{"compound": "ErRe2", "space_group": "P63/mmc", "method": "r2SCAN", "mean atomic volume [Å3/atom]": 18.2}
{"compound": "MnNi2Si", "space_group": "P4/mmm", "method": "r2SCAN", "mean atomic volume [Å3/atom]": 11.4}
{"compound": "Ba3MgO", "space_group": "Pm-3m", "method": "BLYP", "mean atomic volume [Å3/atom]": 36.6}
{"compound": "LiNd2O6Ru", "space_group": "P2_1/c", "method": "r2SCAN", "mean atomic volume [Å3/atom]": 12.0}
{"compound": "Zr6GeSb2", "space_group": "P-62m", "system": "P-62m order with 42% unlike pairs", "method": "r2SCAN", "mean atomic volume [Å3/atom]": 22.1}
{"compound": "AuBaSi3Y", "space_group": "Fmmm", "method": "r2SCAN", "mean atomic volume [Å3/atom]": 23.0}
{"compound": "Mo2Nb3Ti2", "space_group": "R-3m", "method": "r2SCAN+SOC", "mean atomic volume [Å3/atom]": 16.9}
{"compound": "Ru2CoSi", "space_group": "F-43m", "method": "PBEsol", "mean atomic volume [Å3/atom]": 12.5}